MgSc8SiS10 (P-1) | LDA | volume of the conventional unit cell: 369.2 Å³ | number of atoms in the cell: 20
LiTi2Co2Rh4Sn3 (P-3m1) | r2SCAN | volume of the conventional unit cell: 177.5 Å³ | number of atoms in the cell: 12 | volume per atom: 14.79 Å³
AlInS2 (R3m) | PBEsol | volume of the conventional unit cell (hexagonal axes): 235.1 Å³ | number of formula units Z: 3 | volume per atom: 19.59 Å³
CaBe2Ge2-type SrPd2Sb2 | r2SCAN+rVV10 | volume of the conventional unit cell: 231.2 Å³ | number of atoms in the cell: 10
Mn3As (Cmcm) | r2SCAN | volume of the conventional unit cell (Z = 4): 244.6 Å³
CaAl2Ge2 (P-3m1) | PBE | volume of the conventional unit cell (Z = 1): 109.6 Å³ | volume per atom: 21.92 Å³
SrSnSSe (P4/mmm) | PBEsol | volume of the conventional unit cell: 106.7 Å³ | number of atoms in the cell: 4
Fe8Au (C2/m) | PBEsol | volume of the conventional unit cell: 214.4 Å³ | number of atoms in the cell: 18
ScFe2Si2 (I4/mmm) | r2SCAN | volume of the conventional unit cell (10 atoms): 143.7 Å³
GaN (P6_3/mmc) | MS2 | volume of the conventional unit cell: 38.30 Å³ | number of atoms in the cell: 4
KSrP (P4/nmm) | r2SCAN+rVV10 | volume of the conventional unit cell (Z = 2): 211.7 Å³
Pt4Ni4Pd3Si5 (Pm) | PBEsol | volume of the conventional unit cell (Z = 1): 216.6 Å³